DFT results

| Crystal | Symmetry | Theory | Result |
|---|---|---|---|
| WMoNSi | Pmm2 | GGA-PBEsol | unit cell volume (4 atoms) 50.37 Å³ |
| PbSb2Te4 | I-4m2 | DFT-LDA | unit cell volume (14 atoms) 467.4 Å³; volume per atom 33.39 Å³ |
| double perovskite Cs2NaLaCl6 | - | GGA-PBEsol | unit-cell volume (40 atoms) 1297 Å³ |
| Ca2Os2I | P63/mmc | r²SCAN+rVV10 | unit cell volume (Z = 2) 263.2 Å³ |
| TaNbSe5 | I4mm | SevenNet-0 (machine-learned potential) | conventional cell volume 570.3 Å³; number of formula units Z 2 |
| Zr2Al | I4/mcm | r²SCAN | volume of the unit cell (12 atoms) 252.1 Å³; volume per atom 21.01 Å³ |
| Cd2SnSiAs4 | I-4 | HSEsol | unit-cell volume 405.4 Å³; number of formula units Z 2; volume per atom 25.34 Å³ |
| CaYCuAs2 | P63mc | r²SCAN | unit-cell volume (Z = 2) 219.2 Å³ |